Calculated properties

trigonal In₃Pt₂ (P3̄m1) was studied in r2SCAN+rVV10, where its volume of the unit cell (Z = 1) equals 99.25 Å³ and its volume per atom equals 19.85 Å³.

Within PET-OMat-S (machine-learned potential), MgO (F-43m) is found to have a volume of the unit cell (Z = 4) of 98.30 Å³.

NaAlF4 (Cmcm) was studied in r2SCAN, where its volume of the unit cell equals 283.4 Å³ and its number of atoms in the cell equals 24.

cubic InNiIrMg (F4̄3m) was studied in r2SCAN-L, where its volume of the unit cell (Z = 4) equals 246.6 Å³.

rhombohedral LiSbC₂O₆ (R3̄) was studied in r2SCAN, where its volume of the unit cell (hexagonal axes) equals 320.4 Å³ and its number of atoms in the cell equals 30.

B1 indium nitride was studied in LAK, where its volume of the unit cell equals 103.9 Å³ and its number of formula units Z equals 4.

Within PET-MAD-S 1.6 (machine-learned potential), alpha-nickel(II) sulfide (P6₃/mmc) is found to have a volume of the unit cell (4 atoms) of 52.61 Å³ and a volume per atom of 13.15 Å³.

Within SCAN, SrCaTi2O6 (Fm-3m) is found to have a volume of the unit cell of 467.0 Å³, a number of formula units Z of 4 and a volume per atom of 11.67 Å³.

Within PBEsol, tetragonal Ti₈N₅ (P4̄m2) is found to have a volume of the unit cell of 147.2 Å³ and a number of atoms in the cell of 13.

Within r2SCAN+D3, tetragonal bromine (I4/mmm) is found to have a volume of the unit cell of 56.96 Å³ and a number of atoms in the cell of 2.

Within HSE06, monoclinic PbK₂SeTe (P2₁/m) is found to have a volume of the unit cell (Z = 2) of 418.4 Å³.

Within PBEsol, tetragonal Cr₂Zr₂Sc₄ON (I4/mmm) is found to have a volume of the unit cell (20 atoms) of 332.3 Å³.

PrPd2Ga3 (P6/mmm) was studied in PBEsol, where its volume of the unit cell equals 106.0 Å³, its number of formula units Z equals 1 and its volume per atom equals 17.66 Å³.

tetragonal GaPt₃ (P4/mmm) was studied in r2SCAN, where its volume of the unit cell (Z = 1) equals 59.60 Å³.

hexagonal Pd₉Ca₂B₆ (P6/mmm) was studied in PBE, where its volume of the unit cell equals 251.3 Å³ and its number of formula units Z equals 1.

tetragonal Pt₇Fe₂Mn₅ (P4/mmm) was studied in PET-OMat-S (machine-learned potential) (remark: not the ground state), where its volume of the unit cell equals 209.1 Å³, its number of atoms in the cell equals 14 and its volume per atom equals 14.94 Å³.

trigonal Al₂GaScN₄ (P3m1) was studied in PET-OMat-S (machine-learned potential), where its volume of the unit cell equals 95.10 Å³ and its number of formula units Z equals 1.

Within r2SCAN+D4, orthorhombic ScSF (Pmmn) is found to have a volume of the unit cell of 112.0 Å³ and a number of atoms in the cell of 6.

B1 cesium chloride was studied in LDA, where its volume of the unit cell (Z = 4) equals 310.4 Å³.

C15 V₂Ta was studied in LDA, where its volume of the unit cell (Z = 8) equals 342.8 Å³.

monoclinic ZnMg₄Se₂Te₃ (Cm) was studied in PET-MAD-S 1.6 (machine-learned potential), where its volume of the unit cell equals 592.9 Å³ and its number of formula units Z equals 2.

Within PBEsol, thortveitite-type magnesium pyroarsenate (C2/m) is found to have a volume of the unit cell of 261.4 Å³ and a number of formula units Z of 2.

hexagonal boron antimonide (P6₃/mmc) was studied in rev-vdW-DF2, where its volume of the unit cell equals 92.02 Å³, its number of formula units Z equals 2 and its volume per atom equals 23.00 Å³.

Within r2SCAN+rVV10, monoclinic NiTa₂S₆ (C2/m) is found to have a volume of the unit cell (Z = 2) of 342.5 Å³.

Within SevenNet-l3i5 (machine-learned potential), IrCoSi4 (R-3m) is found to have a volume of the unit cell (hexagonal axes) of 253.4 Å³, a number of atoms in the cell of 18 and a volume per atom of 14.08 Å³.

Within r2SCAN+rVV10, PdHf2Te4 (P-3m1) is found to have a volume of the unit cell (7 atoms) of 185.4 Å³.

Within PET-OMat-S (machine-learned potential), orthorhombic IrTi₂Si₂ (Immm) is found to have a volume of the unit cell (Z = 2) of 149.4 Å³.

Within HSE06+D3, rhombohedral GeBr₃ (R3̄) is found to have a volume of the unit cell (hexagonal axes) of 926.4 Å³ and a number of atoms in the cell of 24.

Within r2SCAN, orthorhombic TcLaO₅ (Cmcm) is found to have a volume of the unit cell of 470.4 Å³ and a number of formula units Z of 4.

Within PET-OMAD-S (machine-learned potential), Au3Zn (P-6m2) is found to have a volume of the unit cell of 65.05 Å³ and a number of formula units Z of 1.

Within r2SCAN+rVV10, LiY2Zn16 (R3m) is found to have a volume of the unit cell (hexagonal axes) of 871.0 Å³ and a number of formula units Z of 3.

Within SevenNet-0 (machine-learned potential), hexagonal TiTa₂B₆ (P6/mmm) is found to have a volume of the unit cell (Z = 1) of 81.61 Å³ and a volume per atom of 9.068 Å³.